With r2SCAN+U, we obtain for CaZrV2O7 [C2] a mean V spin moment together with the spin it induces in its surroundings of 1 Bohr magnetons.

With DFT (r2SCAN), we obtain for TaFe5Pt6 [Cmmm] a Ta magnetic moment of -0.40 Bohr magnetons.

Calculations on YMgInS4 [Imma] with r2SCAN + SOC (remark: The undoped crystal's own electrons and holes change the coefficient by 10 μV/K or more up to 10¹⁸ per cm³ at 900 K, and the second set's often at heavier doping and lower temperature too. Those values hang on the gap, and on giving electrons and holes the same relaxation time. r2SCAN usually makes a gap too narrow. HSE06 gives these bands a gap of 1.69 eV) yield an a-axis Seebeck coefficient αa (undoped, T = 600 K) of -756 μV/K, an a-axis Seebeck coefficient αa (undoped, T = 900 K) of -486 μV/K, an intrinsic Seebeck coefficient along the b axis at 600 K of -663 μV/K, an intrinsic Seebeck coefficient along the b axis at 900 K of -450 μV/K, a thermoelectric power of the undoped crystal parallel to the c axis at 600 K of -676 μV/K and a thermoelectric power of the undoped crystal parallel to the c axis at 900 K of -458 μV/K.

With DFT (r2SCAN), we obtain for lanthanum indium oxide [P63cm] a magnetization M of 0.00 Bohr magnetons per atom.

Calculations on a ditantalum silicide/silicon(001) Schottky junction, with W segregation with DFT (r2SCAN) yield an interface energy per unit area of 1.40 J/m2.

With DFT (r2SCAN), we obtain for YCuSi2 [P21/m] a crystal density of 5.14 g/cm³.

Calculations on La2NiAl [R3m] with DFT (r2SCAN) yield a product of resistivity and electron mean free path along the least favourable axis of 15.8 ×10⁻¹⁶ Ω m².

Calculations on Fe2Co3Ge [P-3m1] with DFT (r2SCAN) yield a mean Bader effective charge QB of Fe of 0.37 e, a mean Bader effective charge QB of Co of -0.19 e and a mean Bader effective charge QB of Ge of -0.17 e.

Calculations on the (10-10) surface plane of ScAgGa [P-62m] (12.8 Å slab) with DFT (PBEsol) yield a surface energy γ of 1.53 J/m2.

Calculations on Hf2SnSe3Te3 [P3m1] with r2SCAN+rVV10 (remark: doubtful: it includes the strain energy of another functional's geometry) yield an enthalpy of formation of -0.96 eV per atom.

Calculations on yttrium oxytungstate [P42/mnm] with DFT (r2SCAN) yield a me* in the ab plane of 3.4 m0 and an electron effective mass me* along the c direction of 1.2 m0.

Calculations on RuI2Br [Ama2] with r2SCAN+rVV10 yield a Ru 4d projected DOS at the Fermi level (states/eV per Ru atom) of 1.07, an I 5p projected DOS at the Fermi level (states/eV per I atom) of 0.29 and a Br 4p projected DOS at the Fermi level (states/eV per Br atom) of 0.15.